BaRhIrO6 (P312); r2SCAN; vibrational contribution to the entropy at 50 K: 26.1 J/(mol K); vibrational contribution to the entropy at 100 K: 64.8 J/(mol K); vibrational contribution to the entropy at 200 K: 136.8 J/(mol K); vibrational contribution to the entropy at 298 K: 198.9 J/(mol K); vibrational contribution to the entropy at 600 K: 333.0 J/(mol K); vibrational contribution to the entropy at 1000 K: 442.8 J/(mol K)
MnGeTeO₆ (P3̄1c, trigonal); r2SCAN+U; vibrational contribution to the entropy at 50 K: 7.2 J/(mol K); vibrational contribution to the entropy at 100 K: 32.4 J/(mol K); vibrational contribution to the entropy at 200 K: 93.6 J/(mol K); vibrational contribution to the entropy at 298 K: 149.4 J/(mol K); vibrational contribution to the entropy at 600 K: 279.9 J/(mol K); vibrational contribution to the entropy at 1000 K: 387.9 J/(mol K)
Sr₂PbF₆ (Immm, orthorhombic); r2SCAN; vibrational contribution to the entropy at 50 K: 24.3 J/(mol K); vibrational contribution to the entropy at 100 K: 82.8 J/(mol K); vibrational contribution to the entropy at 200 K: 192.6 J/(mol K); vibrational contribution to the entropy at 298 K: 271.8 J/(mol K); vibrational contribution to the entropy at 600 K: 421.2 J/(mol K); vibrational contribution to the entropy at 1000 K: 534.6 J/(mol K)
Ga2MoO4(SeO3)2 (Pnma); r2SCAN; vibrational contribution to the entropy at 50 K: 21 J/(mol K); vibrational contribution to the entropy at 100 K: 75 J/(mol K); vibrational contribution to the entropy at 200 K: 190 J/(mol K); vibrational contribution to the entropy at 298 K: 288 J/(mol K); vibrational contribution to the entropy at 600 K: 507 J/(mol K); vibrational contribution to the entropy at 1000 K: 686 J/(mol K)
YInSe2 (R-3m); r2SCAN+rVV10; vibrational contribution to the entropy at 50 K: 33.6 J/(mol K); vibrational contribution to the entropy at 100 K: 78.8 J/(mol K); vibrational contribution to the entropy at 200 K: 139.6 J/(mol K); vibrational contribution to the entropy at 298 K: 178.0 J/(mol K); vibrational contribution to the entropy at 600 K: 246.4 J/(mol K); vibrational contribution to the entropy at 1000 K: 297.2 J/(mol K)
PbMn₂SnO₈ (Cmmm, orthorhombic); r2SCAN+U; vibrational contribution to the entropy at 50 K: 11 J/(mol K); vibrational contribution to the entropy at 100 K: 47 J/(mol K); vibrational contribution to the entropy at 200 K: 133 J/(mol K); vibrational contribution to the entropy at 298 K: 212 J/(mol K); vibrational contribution to the entropy at 600 K: 389 J/(mol K); vibrational contribution to the entropy at 1000 K: 534 J/(mol K)
YCu3O2(SeO3)2Cl (Pmmn); r2SCAN; vibrational contribution to the entropy at 50 K: 38 J/(mol K); vibrational contribution to the entropy at 100 K: 111 J/(mol K); vibrational contribution to the entropy at 200 K: 244 J/(mol K); vibrational contribution to the entropy at 298 K: 351 J/(mol K); vibrational contribution to the entropy at 600 K: 579 J/(mol K); vibrational contribution to the entropy at 1000 K: 760 J/(mol K)
Sr3PbNiO6 (R-3c); r2SCAN+U; vibrational contribution to the entropy at 50 K: 18 J/(mol K); vibrational contribution to the entropy at 100 K: 70 J/(mol K); vibrational contribution to the entropy at 200 K: 180 J/(mol K); vibrational contribution to the entropy at 298 K: 267 J/(mol K); vibrational contribution to the entropy at 600 K: 443 J/(mol K); vibrational contribution to the entropy at 1000 K: 580 J/(mol K)
Ru₃IrO₈ (Immm, orthorhombic); r2SCAN; vibrational contribution to the entropy at 50 K: 6 J/(mol K); vibrational contribution to the entropy at 100 K: 31 J/(mol K); vibrational contribution to the entropy at 200 K: 103 J/(mol K); vibrational contribution to the entropy at 298 K: 176 J/(mol K); vibrational contribution to the entropy at 600 K: 348 J/(mol K); vibrational contribution to the entropy at 1000 K: 491 J/(mol K)
α-molybdenum disilicide (MoSi2); r2SCAN; vibrational contribution to the entropy at 50 K: 0.9 J/(mol K); vibrational contribution to the entropy at 100 K: 8.7 J/(mol K); vibrational contribution to the entropy at 200 K: 34.8 J/(mol K); vibrational contribution to the entropy at 298 K: 57.9 J/(mol K); vibrational contribution to the entropy at 600 K: 105.6 J/(mol K); vibrational contribution to the entropy at 1000 K: 142.8 J/(mol K) [experiment: standard entropy 67.8 J/(mol K)]
K₃LuSb₂ (Ibam, orthorhombic); r2SCAN+rVV10; vibrational contribution to the entropy at 50 K: 58.2 J/(mol K); vibrational contribution to the entropy at 100 K: 133.2 J/(mol K); vibrational contribution to the entropy at 200 K: 228.0 J/(mol K); vibrational contribution to the entropy at 298 K: 285.6 J/(mol K); vibrational contribution to the entropy at 600 K: 389.4 J/(mol K); vibrational contribution to the entropy at 1000 K: 465.6 J/(mol K)
BaMg2F6 (P4/mmm); r2SCAN; vibrational contribution to the entropy at 50 K: 14.4 J/(mol K); vibrational contribution to the entropy at 100 K: 55.8 J/(mol K); vibrational contribution to the entropy at 200 K: 144.9 J/(mol K); vibrational contribution to the entropy at 298 K: 216.0 J/(mol K); vibrational contribution to the entropy at 600 K: 360.0 J/(mol K); vibrational contribution to the entropy at 1000 K: 471.6 J/(mol K)